Simulation summary

promethium ytterbium sulfide (PmYbS₃) [Cmcm, #63] / DFT-r2SCAN / M_tot (excl. Pm 4f) 0.00 μB per formula unit
CoPtSbO6 [P-31c] / r²SCAN+U / electronic DOS at the Fermi energy 0.34 per eV per atom
strontium rhodium hydride (SrRhH₅) [Pbcm, #57] / r²SCAN + spin-orbit coupling / VB spin splitting 0.00 meV / spin-splitting coefficient αVB 0.00 eV Å / conduction-band spin splitting 0.00 meV / k-linear conduction-band spin-splitting coefficient 0.00 eV Å
magnesium selenide (Mg₅Se₃) [P4/nmm, #129] / r²SCAN+rVV10 / volumetric mass density 3.52 g/cc / signed distance to the hull of all other phases (positive above) 36 meV/atom / cohesive energy 3.22 eV per atom / N(EF) 0.11 per eV per atom
CsVO2(SeO3) [P21] / DFT-r2SCAN / first-neighbor distance r(V–O) 1.62 Å / first-neighbor distance r(Se–O) 1.69 Å / first-neighbor distance r(Cs–O) 3.05 Å
potassium tungsten fluoride (K₂WF₇) [C2/c, #15] / r²SCAN+U / μ0M 0.071 T
GdPd2Ge [Pnma] / DFT-r2SCAN / μ0M 1.13 T / spin polarization P at the Fermi energy 21 %
Th-Cd-Pb compound ThCd₂Pb [P4/mmm, #123] / DFT-r2SCAN / Fermi-level DOS projected onto Th 6d orbitals (per eV per Th atom) 0.78 / Fermi-level DOS projected onto Th 5f orbitals (per eV per Th atom) 0.34 / Fermi-level DOS projected onto Cd 4d orbitals (per eV per Cd atom) 0.008 / Fermi-level DOS projected onto Pb 6s orbitals (per eV per Pb atom) 0.020 / Fermi-level DOS projected onto Pb 6p orbitals (per eV per Pb atom) 0.28
C18H32N8O2 [P-1] / r²SCAN+rVV10 / average C Bader charge 0.27 e / average H Bader charge 0.09 e / average O Bader charge -1.17 e / average N Bader charge -0.69 e
CuFeS2 [I-42d], (100) surface / DFT-r2SCAN / work function Φ 6.02 eV
Au1 I4 O12 Rb1 [C2, #5] / DFT-r2SCAN (remark: signs depend on the cell's orientation) / linear electro-optic coefficient r63 1.00 pm/V / linear electro-optic coefficient r52 0.40 pm/V
cerium zirconium molybdenum oxide (CeZrMoO₆) [P4₂nm, #102] / r²SCAN+U / basal-plane hole effective mass 4.8 mₑ / c-axis hole effective mass 5.6 mₑ
sodium platinum hydride (Na₂PtH₈) [C2/m, #12] / DFT-r2SCAN / average Na Bader charge 0.88 e / average Pt Bader charge -0.01 e / average H Bader charge -0.22 e
Cd4 O1 S3 [Pmn2₁, #31], F on the O site, in the growth that favours it most / r²SCAN with HSE06 band edges / defect formation energy at the valence band maximum (q = +1) -1.19 eV
K1 Mo2 O14 P4 [P1̄, #2] / the RPA on the spins' coupling (on r²SCAN+U's orbitals) (remark: too small to rank the orders) / RPA energy difference ΔE = E(AFM) − E(FM) -2 meV per magnetic atom
Sr-Cu-Zn compound SrCu₂Zn [R3m, #160] / DFT-r2SCAN / average Sr Bader charge 1.34 e / average Cu Bader charge -0.51 e / average Zn Bader charge -0.33 e